Calculated properties

r2SCAN with HSE06 band edges run on SrMgSbF in P4/nmm, F(Sb) center finished: zero-phonon line energy E_ZPL for capture of a hole by the defect with charge 0 = 0.91 eV, relaxation energy for hole capture in charge state 0 = 0.46 eV, mean phonon energy E_ph for capture of a hole by the 0 charge state = 27 meV, Huang–Rhys factor S (lower bound, hole capture, q = 0) = 16.6, classical activation energy for non-radiative capture of a hole by the defect with charge 0 = 0.11 eV, PL peak position for radiative hole capture by the 0 charge state = 0.45 eV
r2SCAN with HSE06 band edges run on theta-aluminum trifluoride, Al(i) center finished: zero-phonon line energy E_ZPL for capture of a hole by the defect with charge +2 = 5.20 eV, relaxation energy for hole capture in charge state +2 = 3.68 eV, PL peak position for radiative hole capture by the +2 charge state = 1.53 eV, luminescence band width at 300 K for capture of a hole by the defect with charge +2 = 1.12 eV
r2SCAN+rVV10 with HSE06 band edges run on Ag3TaS4 in P-43m, Ta(Ag) center (remark: further charges may be stable) finished: zero-phonon line (ZPL) for electron capture at q = +1 = 1.72 eV, reorganization energy for electron capture by the q = +1 defect = 0.08 eV, E_em (radiative e⁻ capture, initial charge +1) = 1.63 eV, FWHM at 300 K of the luminescence from electron capture by a centre of charge +1 = 0.16 eV
r2SCAN+rVV10 with HSE06 band edges run on beta-GaS in P63/mmc, P on S's site finished: zero-phonon line (ZPL) for electron capture at q = 0 = 1.77 eV, reorganization energy for electron capture by the q = 0 defect = 0.29 eV, avg. phonon energy (e⁻ capture at q = 0) = 25 meV, lower-bound Huang-Rhys factor for capture of an electron by the defect with charge 0 = 11.2, classical barrier height E_b for radiationless electron capture at defect charge 0 = 1.93 eV, E_em (radiative e⁻ capture, initial charge 0) = 1.48 eV
r2SCAN with HSE06 band edges run on IrPTe in Pbca, Te vacancy (remark: further charges may be stable) finished: zero-phonon line energy E_ZPL for capture of a hole by the defect with charge 0 = 0.86 eV, relaxation energy for hole capture in charge state 0 = 0.05 eV, PL peak position for radiative hole capture by the 0 charge state = 0.80 eV, luminescence band width at 300 K for capture of a hole by the defect with charge 0 = 0.12 eV
DD-RSH-CAM run on calcium ferrite-type strontium indate, In(Sr) center (remark: further charges may be stable) finished: zero-phonon line energy E_ZPL for capture of a hole by the defect with charge 0 = 3.79 eV, relaxation energy for hole capture in charge state 0 = 0.99 eV, mean phonon energy E_ph for capture of a hole by the 0 charge state = 55 meV, Huang–Rhys factor S (lower bound, hole capture, q = 0) = 17.9, classical activation energy for non-radiative capture of a hole by the defect with charge 0 = 1.97 eV, PL peak position for radiative hole capture by the 0 charge state = 2.80 eV
r2SCAN+rVV10 with HSE06 band edges run on LaMg3Bi3 in R-3, Bi(i) center (remark: further charges may be stable) finished: zero-phonon line (ZPL) for electron capture at q = +3 = 0.57 eV, reorganization energy for electron capture by the q = +3 defect = 0.10 eV, E_em (radiative e⁻ capture, initial charge +3) = 0.48 eV, FWHM at 300 K of the luminescence from electron capture by a centre of charge +3 = 0.17 eV
HSE run on zircon-type ScVO4 in I41/amd, Mo on V's site (remark: further charges may be stable) finished: zero-phonon line energy E_ZPL for capture of a hole by the defect with charge 0 = 3.90 eV, relaxation energy for hole capture in charge state 0 = 1.21 eV, mean phonon energy E_ph for capture of a hole by the 0 charge state = 83 meV, Huang–Rhys factor S (lower bound, hole capture, q = 0) = 14.6, classical activation energy for non-radiative capture of a hole by the defect with charge 0 = 1.50 eV, PL peak position for radiative hole capture by the 0 charge state = 2.69 eV
r2SCAN with HSE06 band edges run on SrMgB2O5 in P21/c, Tb(Sr) center finished: zero-phonon line energy E_ZPL for capture of a hole by the defect with charge -1 = 5.03 eV, relaxation energy for hole capture in charge state -1 = 2.13 eV, mean phonon energy E_ph for capture of a hole by the -1 charge state = 97 meV, Huang–Rhys factor S (lower bound, hole capture, q = -1) = 21.9, classical activation energy for non-radiative capture of a hole by the defect with charge -1 = 0.99 eV, PL peak position for radiative hole capture by the -1 charge state = 2.90 eV
r2SCAN with HSE06 band edges run on MgSb2O4 in P42/mbc, Ni(Mg) center finished: zero-phonon line (ZPL) for electron capture at q = +1 = 2.75 eV, reorganization energy for electron capture by the q = +1 defect = 0.95 eV, avg. phonon energy (e⁻ capture at q = +1) = 68 meV, lower-bound Huang-Rhys factor for capture of an electron by the defect with charge +1 = 13.8, classical barrier height E_b for radiationless electron capture at defect charge +1 = 0.87 eV, E_em (radiative e⁻ capture, initial charge +1) = 1.81 eV
DD-RSH-CAM run on 4H-silicon carbide, Ca(C) center, Wyck. 2b, frac. coords. 1/3 2/3 0.44 finished: zero-phonon line (ZPL) for electron capture at q = +3 = 2.22 eV, avg. phonon energy (e⁻ capture at q = +3) = 90 meV
r2SCAN with HSE06 band edges run on zinc silicate-III, V(O) center, multiplicity 4, Wyckoff letter c, fractional position 0.39, 0.25, 0.86 (remark: further charges may be stable) finished: zero-phonon line energy E_ZPL for capture of a hole by the defect with charge +1 = 2.61 eV, classical activation energy for non-radiative capture of a hole by the defect with charge +1 = 0.01 eV
r2SCAN with HSE06 band edges run on RbBe2P3O10 in C2/c, Cl(O) center, 8f site at (0.17, 0.07, 0.86) finished: zero-phonon line energy E_ZPL for capture of a hole by the defect with charge -1 = 4.39 eV, relaxation energy for hole capture in charge state -1 = 1.84 eV, PL peak position for radiative hole capture by the -1 charge state = 2.55 eV, luminescence band width at 300 K for capture of a hole by the defect with charge -1 = 0.89 eV
r2SCAN with HSE06 band edges run on cubic scandium(III) oxide, Ru(i) center (remark: further charges may be stable) finished: zero-phonon line energy E_ZPL for capture of a hole by the defect with charge +1 = 3.91 eV, relaxation energy for hole capture in charge state +1 = 1.38 eV, mean phonon energy E_ph for capture of a hole by the +1 charge state = 64 meV, Huang–Rhys factor S (lower bound, hole capture, q = +1) = 21.5, PL peak position for radiative hole capture by the +1 charge state = 2.53 eV
r2SCAN with HSE06 band edges run on zinc pyroarsenate (Zn2As2O7) in C2/c, Cl(O) center, 8f site at (0.05, 0.35, 0.44) finished: zero-phonon line energy E_ZPL for capture of a hole by the defect with charge -1 = 2.55 eV, relaxation energy for hole capture in charge state -1 = 1.37 eV, PL peak position for radiative hole capture by the -1 charge state = 1.17 eV, luminescence band width at 300 K for capture of a hole by the defect with charge -1 = 0.66 eV
r2SCAN with HSE06 band edges run on Sr4O(SeO3)Se2 in Pm, V(O) center, Wyck. 1a, frac. coords. 0.88 0 0.59 (remark: further charges may be stable) finished: zero-phonon line energy E_ZPL for capture of a hole by the defect with charge -2 = 1.93 eV, relaxation energy for hole capture in charge state -2 = 0.95 eV, mean phonon energy E_ph for capture of a hole by the -2 charge state = 19 meV, Huang–Rhys factor S (lower bound, hole capture, q = -2) = 50.1, classical activation energy for non-radiative capture of a hole by the defect with charge -2 = 0.26 eV, PL peak position for radiative hole capture by the -2 charge state = 0.99 eV